Calculated properties

r2SCAN gives YbSb2O4Cl (P4/mmm, No. 123) a unit cell volume of 123.0 Å³, a number of atoms in the cell of 8 and a volume per atom of 15.38 Å³.
r2SCAN gives LaCoNiAl5 (Imm2, No. 44) a unit cell volume of 271.5 Å³ and a number of atoms in the cell of 16.
r2SCAN+D4 predicts that CsKAuCl (R3m) has a unit cell volume (hexagonal axes) of 464.2 Å³ and a number of formula units Z of 3.
rigid-ion Morse (force field) gives fluorite-type SnO2 a unit cell volume of 130.5 Å³ and a number of formula units Z of 4.
PBEsol+U predicts that K2NiF2Br2 (C2/m) has a unit cell volume of 300.0 Å³ and a number of atoms in the cell of 14.
r2SCAN gives Li8ZrW6N12 (C2/m, No. 12) a unit cell volume (Z = 2) of 496.8 Å³.
r2SCAN+rVV10 predicts that Hf2Sb3Te (Pnnm, No. 58) has a unit cell volume of 586.1 Å³, a number of atoms in the cell of 24 and a volume per atom of 24.42 Å³.
r2SCAN predicts that ZrTaB2 (P4/mmm, No. 123) has a unit cell volume of 52.89 Å³, a number of atoms in the cell of 4 and a volume per atom of 13.22 Å³.
r2SCAN predicts that Ce2Ta2C3 (R-3m, No. 166) has a unit cell volume (hexagonal axes) of 323.8 Å³ and a number of formula units Z of 3.
PET-OMAD-S (machine-learned potential) gives Ga3Al2As5 (Cm) a unit cell volume (20 atoms) of 456.2 Å³.
r2SCAN gives NaAgSeTe2 (C2/c) a unit cell volume (Z = 4) of 608.7 Å³ and a volume per atom of 30.44 Å³.
r2SCAN+D3(BJ) gives Al2PSb (Cm, No. 8) a unit cell volume of 388.4 Å³, a number of formula units Z of 4 and a volume per atom of 24.28 Å³.